Simulation summary

Zn2Sn2S3Se (space group Cm)
functional: SevenNet-l3i5 (machine-learned potential)
remark: doubtful: it relaxed to a cell whose proportions differ from the given one's by over 8%
B$_0$: 15 GPa